DFT results

We ran r2SCAN+rVV10 on NbRhGe (Pnma) and found that its cell volume (Z = 4) is 183.1 Å³.
We ran LDA on Al8P7Sb (R3m) and found that its unit cell volume (hexagonal axes, 48 atoms) is 1004 Å³ and its volume per atom is 20.91 Å³.
We ran rev-vdW-DF2 on CuGe2O6Zn3 (P4mm) and found that its conventional cell volume is 166.1 Å³ and its number of atoms in the cell is 12.
We ran r2SCAN+D3(BJ) on F3OOs (Cmcm) and found that its cell volume is 232.3 Å³ and its number of atoms in the cell is 20.
When INb (P63/m) is calculated with r2SCAN+rVV10, the volume of the conventional unit cell is 376.9 Å³, the number of atoms in the cell is 12 and the volume per atom is 31.41 Å³.
When MgO3Zn2 (C2221) is calculated with PBEsol, the cell volume (24 atoms) is 283.2 Å³ and the volume per atom is 11.80 Å³.
When F8GeIr (P2/c) is calculated with r2SCAN+rVV10, the volume of the conventional unit cell (20 atoms) is 237.2 Å³.
We ran BEEF-vdW on LaAgGa2Al (I-4m2) and found that its volume of the unit cell is 211.3 Å³ and its number of formula units Z is 2.